Hf₄InNb₄Zn [Cmmm, no. 65] | MACE-MPA-0 (machine-learned potential) | volume of the unit cell (20 atoms) 395.9 Å³ | volume per atom 19.79 Å³
Sr2FeO3 [Immm] | r2SCAN meta-GGA | volume of the unit cell (Z = 2) 180.2 Å³
La6AsP2Te3 [C2/m] | r²SCAN+rVV10 | volume of the unit cell 740.2 Å³ | number of atoms in the cell 24
CsLiSe [P4/nmm] | r2SCAN meta-GGA | volume of the unit cell 175.0 Å³ | number of atoms in the cell 6
Mg₆SSe₅ [C2/m, no. 12] | DFT (PBEsol) | volume of the unit cell 474.0 Å³ | number of formula units Z 2
As₃Fe₂Mn₃Ru [Amm2, no. 38] | DFT (PBE) | volume of the unit cell 245.3 Å³ | number of atoms in the cell 18
AgCdCuSe₂SiTe₂ [P1, no. 1] | PBEsol0 | volume of the unit cell (Z = 1) 206.9 Å³
Hf₂PbSe₈Zr [P3m1, no. 156] | rVV10 | volume of the unit cell (Z = 1) 320.3 Å³ | volume per atom 26.69 Å³
La3Cu4Ge4 [Immm] | r2SCAN meta-GGA | volume of the unit cell 436.3 Å³ | number of formula units Z 2 | volume per atom 19.83 Å³
HgMgS₂ [C2/m, no. 12] | DFT (PBEsol) | volume of the unit cell 190.8 Å³ | number of atoms in the cell 8
CoFeF5 [P21/c] | PBE+U | volume of the unit cell (Z = 4) 382.8 Å³ | volume per atom 13.67 Å³
cubic perovskite CsMgCl3 [Pm-3m] | rev-vdW-DF2 | volume of the unit cell 133.1 Å³ | number of formula units Z 1 | volume per atom 26.61 Å³